GdNpO4 in P4/mmm by DFT-r2SCAN => unit cell volume (6 atoms) 77.04 Å³
Nb6Mo5Ge in Immm by DFT-r2SCAN => cell volume V (24 atoms) 400.3 Å³